- Nb2Mn3Mo in R-3m: r2SCAN+rVV10 (remark: doubtful) cell volume V (hexagonal axes, 18 atoms) 261.9 Å³
- WRuN₂ in P3m1: vdW-DF-cx cell volume (Z = 1) 44.89 Å³
- D019 Ti3Ga in P63/mmc: hybrid DFT (HSE06) volume of the conventional unit cell 129.0 Å³, number of atoms in the cell 8
- LaNiPd in Immm: DFT (r2SCAN) conventional cell volume 251.4 Å³, number of formula units Z 4